First-principles data

formula, symmetry, theory, remark, result
F₅FeGa, C2/m, r2SCAN+U, has imaginary modes, minimum phonon frequency (negative if imaginary) -49 cm-1; largest phonon frequency in the Brillouin zone 710 cm-1
Ba₂LaO₆U, I4/m, r2SCAN+U, has imaginary modes, minimum phonon frequency (negative if imaginary) -89 cm-1; largest phonon frequency in the Brillouin zone 720 cm-1
rutile O₂Ti, P4₂/mnm, r2SCAN, has imaginary modes, minimum phonon frequency (negative if imaginary) -22 cm-1; largest phonon frequency in the Brillouin zone 812 cm-1
AgSe₂SrTeY, Cmcm, r2SCAN+rVV10, has imaginary modes, minimum phonon frequency (negative if imaginary) -24 cm-1; largest phonon frequency in the Brillouin zone 211 cm-1; highest Γ-point LO phonon wavenumber 211 cm-1
Ba2BiInO6, Fm-3m, r2SCAN, has imaginary modes, minimum phonon frequency (negative if imaginary) -106 cm-1
InSe₂, C2/m, r2SCAN+rVV10, has imaginary modes, minimum phonon frequency (negative if imaginary) -26 cm-1; largest phonon frequency in the Brillouin zone 264 cm-1
W2B, I4/mcm, r2SCAN, has imaginary modes, minimum phonon frequency (negative if imaginary) -74 cm-1; largest phonon frequency in the Brillouin zone 589 cm-1
Bi₂SSe₂, Immm, r2SCAN+rVV10, has imaginary modes, minimum phonon frequency (negative if imaginary) -30 cm-1; largest phonon frequency in the Brillouin zone 270 cm-1; highest Γ-point LO phonon wavenumber 270 cm-1
Bi2Ge3Te6, R-3m, r2SCAN+rVV10, has imaginary modes, minimum phonon frequency (negative if imaginary) -72 cm-1; largest phonon frequency in the Brillouin zone 160 cm-1